{"formula": "TiTa2Al2", "sg": "P4/mbm", "xc": "mBEEF", "heat of formation [eV atom⁻¹]": -0.19}
{"formula": "glassy Ta0.7Hf0.22Nb0.08O2.39", "xc": "r2SCAN+rVV10", "remark": "a learned potential made the glass", "mass per unit volume [g/cm^3]": 7.51}
{"formula": "HfO", "sg": "P-62m", "case": "(21-30) surface", "xc": "r²SCAN", "surface formation energy [J/m²]": 2.11}
{"formula": "Ga4As3N", "sg": "P-43m", "case": "n-type conduction", "xc": "r2SCAN with spin–orbit coupling", "remark": "The undoped crystal's own electrons and holes change the coefficient by 10 μV/K or more up to 10²⁰ per cm³ at 300 K, up to 10²⁰ at 600 K and up to 10²⁰ at 900 K, and the second set's often at heavier doping and lower temperature too. Those values, of which some even have their sign reversed, hang on the overlap, and on giving electrons and holes the same relaxation time. r2SCAN can close a real gap. HSE06 gives these bands no gap", "highest power factor normalised by the relaxation time at room temperature [×10¹⁰ W/(m K² s)]": 1.2, "highest power factor normalised by the relaxation time at 600 K [×10¹⁰ W/(m K² s)]": 4.7, "highest power factor normalised by the relaxation time at 900 K [×10¹⁰ W/(m K² s)]": 10}